First-principles data

r2SCAN+rVV10 predicts that In2NpCl4F2 (C2/m) has an E above hull of 157 meV per atom, an E_coh of 4.05 eV/atom, a density ρ of 4.75 g/cm3 and a DFT+SOC formation energy of -2.132 eV/atom.